- orthorhombic CuNa2Sb (Cmcm, no. 63): r²SCAN cell volume (Z = 4) 389.9 Å³, volume per atom 24.37 Å³
- orthorhombic PtPdSi2 (Pmc21, no. 26): rVV10 cell volume 125.7 Å³, number of formula units Z 2, volume per atom 15.71 Å³
- rhombohedral ZnAl2GeO6 (R3, no. 146): rigid-ion Morse (force field) cell volume (hexagonal axes) 269.9 Å³, number of formula units Z 3, volume per atom 8.996 Å³
- orthorhombic AlGa2NiCu2Ti3 (Amm2, no. 38): SevenNet-0 (machine-learned potential) cell volume (Z = 2) 258.4 Å³, volume per atom 14.35 Å³
- cubic TlRhFeHf (F-43m, no. 216): r²SCAN cell volume 257.6 Å³, number of atoms in the cell 16
- hexagonal La2O3 (P-3m1): r²SCAN cell volume 81.90 Å³, number of formula units Z 1
- tetragonal Ca2As (I4/mmm, no. 139): HSE06 cell volume (12 atoms) 331.4 Å³, volume per atom 27.62 Å³
- tetragonal GaMgCr4 (P4/nmm, no. 129): PET-OMat-S (machine-learned potential) (remark: not the ground state) cell volume 162.5 Å³, number of formula units Z 2, volume per atom 13.54 Å³